[r2SCAN] tetragonal MgRu in I4₁22: volume of the unit cell = 833.3 Å³, number of atoms in the cell = 48
[r2SCAN] tetragonal SrSc₄Au₅ in P4/mmm: unit cell volume (Z = 1) = 207.2 Å³
[r2SCAN+rVV10] triclinic C₁₄H₇NaO₈ in P1̄: unit-cell volume = 569.4 Å³, number of formula units Z = 2
[r2SCAN] rhombohedral Cs₃RhCl₆ in R3̄: unit cell volume (hexagonal axes) = 1020 Å³, number of formula units Z = 3